Calculated properties

According to r²SCAN, rhombohedral Ta2CrCo3 in R-3m, rhombohedral has a Ta 5d partial density of states at the Fermi level per eV per Ta atom of 0.83, a Cr 3d partial density of states at the Fermi level per eV per Cr atom of 0.56 and a Co 3d partial density of states at the Fermi level per eV per Co atom of 0.79.
At the r²SCAN level, cubic InRh5S8 in F-43m, cubic shows an In 5s partial density of states at the Fermi level per eV per In atom of 0.003, an In 5p partial density of states at the Fermi level per eV per In atom of 0.024, a Rh 4d partial density of states at the Fermi level per eV per Rh atom of 0.18 and a S 3p partial density of states at the Fermi level per eV per S atom of 0.063.
According to r²SCAN, orthorhombic CaBi3O7 in Pnma, orthorhombic has a Ca 3d partial density of states at the Fermi level per eV per Ca atom of 0.031, a Bi 6s partial density of states at the Fermi level per eV per Bi atom of 0.19, a Bi 6p partial density of states at the Fermi level per eV per Bi atom of 0.070 and an O 2p partial density of states at the Fermi level per eV per O atom of 0.29.
According to r²SCAN, orthorhombic Y2AgAl in Pmma, orthorhombic has an Y 4d partial density of states at the Fermi level per eV per Y atom of 0.74, an Ag 4d partial density of states at the Fermi level per eV per Ag atom of 0.056 and an Al 3p partial density of states at the Fermi level per eV per Al atom of 0.31.
According to r²SCAN, orthorhombic Sr2Rh5Bi4 in Fmmm, orthorhombic has a Sr 4d partial density of states at the Fermi level per eV per Sr atom of 0.26, a Rh 4d partial density of states at the Fermi level per eV per Rh atom of 0.58, a Bi 6s partial density of states at the Fermi level per eV per Bi atom of 0.032 and a Bi 6p partial density of states at the Fermi level per eV per Bi atom of 0.39.
According to r²SCAN, tetragonal Ti4NiZn3 in P4/mmm, tetragonal has a Ti 3d partial density of states at the Fermi level per eV per Ti atom of 0.56, a Ni 3d partial density of states at the Fermi level per eV per Ni atom of 0.53 and a Zn 3d partial density of states at the Fermi level per eV per Zn atom of 0.006.
At the r²SCAN level, tetragonal RuRh6Pd in P4/mmm, tetragonal shows a Ru 4d partial density of states at the Fermi level per eV per Ru atom of 1.14, a Rh 4d partial density of states at the Fermi level per eV per Rh atom of 1.09 and a Pd 4d partial density of states at the Fermi level per eV per Pd atom of 0.78.
According to r²SCAN, hexagonal SrPdP in P6_3/mmc, hexagonal has a Sr 4d partial density of states at the Fermi level per eV per Sr atom of 0.22, a Pd 4d partial density of states at the Fermi level per eV per Pd atom of 0.45 and a P 3p partial density of states at the Fermi level per eV per P atom of 0.63.
At the r²SCAN level, LaMg4Zn2 in P42/mnm shows a La 5d partial density of states at the Fermi level per eV per La atom of 1.43, a La 4f partial density of states at the Fermi level per eV per La atom of 0.077 and a Zn 3d partial density of states at the Fermi level per eV per Zn atom of 0.005.
According to r²SCAN, triclinic PtCuGa2 in P-1, triclinic has a Pt 5d partial density of states at the Fermi level per eV per Pt atom of 0.21, a Cu 3d partial density of states at the Fermi level per eV per Cu atom of 0.081, a Ga 4s partial density of states at the Fermi level per eV per Ga atom of 0.066 and a Ga 4p partial density of states at the Fermi level per eV per Ga atom of 0.27.
According to r²SCAN, hexagonal Laves phase HoMg2 has a Ho 5d partial density of states at the Fermi level per eV per Ho atom of 1.68.
At the r²SCAN level, tetragonal YGa2Al2 in I4/mmm, tetragonal shows an Y 4d partial density of states at the Fermi level per eV per Y atom of 0.72, a Ga 4s partial density of states at the Fermi level per eV per Ga atom of 0.088, a Ga 4p partial density of states at the Fermi level per eV per Ga atom of 0.34 and an Al 3p partial density of states at the Fermi level per eV per Al atom of 0.14.
At the r²SCAN+rVV10 level, cubic Ac3SnN in Pm-3m, cubic shows an Ac 6d partial density of states at the Fermi level per eV per Ac atom of 0.71, an Ac 5f partial density of states at the Fermi level per eV per Ac atom of 0.11, a Sn 5s partial density of states at the Fermi level per eV per Sn atom of 0.017, a Sn 5p partial density of states at the Fermi level per eV per Sn atom of 0.18 and a N 2p partial density of states at the Fermi level per eV per N atom of 0.056.
According to r²SCAN, Cu8Au2Ge in C2/m has a Cu 3d partial density of states at the Fermi level per eV per Cu atom of 0.11, an Au 5d partial density of states at the Fermi level per eV per Au atom of 0.084, a Ge 4s partial density of states at the Fermi level per eV per Ge atom of 0.061 and a Ge 4p partial density of states at the Fermi level per eV per Ge atom of 0.70.
At the r²SCAN level, monoclinic Ba2AgGe in P2_1/m, monoclinic shows a Ba 5d partial density of states at the Fermi level per eV per Ba atom of 0.68, an Ag 4d partial density of states at the Fermi level per eV per Ag atom of 0.048, a Ge 4s partial density of states at the Fermi level per eV per Ge atom of 0.037 and a Ge 4p partial density of states at the Fermi level per eV per Ge atom of 0.72.
According to r²SCAN+U, MgCr2O2(PO4)2 in Fddd has a Cr 3d partial density of states at the Fermi level per eV per Cr atom of 0.29, a P 3p partial density of states at the Fermi level per eV per P atom of 0.001 and an O 2p partial density of states at the Fermi level per eV per O atom of 0.071.
According to r²SCAN+rVV10, monoclinic Cs3Y2PaS6 in C2/m, monoclinic has an Y 4d partial density of states at the Fermi level per eV per Y atom of 0.87, a Pa 6d partial density of states at the Fermi level per eV per Pa atom of 0.63, a Pa 5f partial density of states at the Fermi level per eV per Pa atom of 1.76 and a S 3p partial density of states at the Fermi level per eV per S atom of 0.052.
According to r²SCAN, orthorhombic VWAl in Cmcm, orthorhombic has a V 3d partial density of states at the Fermi level per eV per V atom of 0.56, a W 5d partial density of states at the Fermi level per eV per W atom of 0.32 and an Al 3p partial density of states at the Fermi level per eV per Al atom of 0.087.
According to r²SCAN, orthorhombic LaAuAl in Pnma, orthorhombic has a La 5d partial density of states at the Fermi level per eV per La atom of 1.08, a La 4f partial density of states at the Fermi level per eV per La atom of 0.13, an Au 5d partial density of states at the Fermi level per eV per Au atom of 0.12 and an Al 3p partial density of states at the Fermi level per eV per Al atom of 0.83.
According to r²SCAN, trigonal Ni2RuRh2 in P-3m1, trigonal has a Ni 3d partial density of states at the Fermi level per eV per Ni atom of 1.58, a Ru 4d partial density of states at the Fermi level per eV per Ru atom of 1.13 and a Rh 4d partial density of states at the Fermi level per eV per Rh atom of 1.05.
According to r²SCAN, tetragonal MnNi12Sn3 in P4/mmm, tetragonal has a Mn 3d partial density of states at the Fermi level per eV per Mn atom of 0.21, a Ni 3d partial density of states at the Fermi level per eV per Ni atom of 0.73, a Sn 5s partial density of states at the Fermi level per eV per Sn atom of 0.048 and a Sn 5p partial density of states at the Fermi level per eV per Sn atom of 0.18.
At the r²SCAN level, tetragonal ordered Zr0.5Ti0.5Pd3 in P4/mmm, tetragonal shows a Zr 4d partial density of states at the Fermi level per eV per Zr atom of 0.17, a Ti 3d partial density of states at the Fermi level per eV per Ti atom of 1.12 and a Pd 4d partial density of states at the Fermi level per eV per Pd atom of 0.048.
At the r²SCAN level, Pd6AlSe2 in I4mm shows a Pd 4d partial density of states at the Fermi level per eV per Pd atom of 0.39, an Al 3p partial density of states at the Fermi level per eV per Al atom of 0.11 and a Se 4p partial density of states at the Fermi level per eV per Se atom of 0.63.
According to r²SCAN, orthorhombic CaCu6Sn6 in Immm, orthorhombic has a Ca 3d partial density of states at the Fermi level per eV per Ca atom of 0.28, a Cu 3d partial density of states at the Fermi level per eV per Cu atom of 0.092, a Sn 5s partial density of states at the Fermi level per eV per Sn atom of 0.10 and a Sn 5p partial density of states at the Fermi level per eV per Sn atom of 0.32.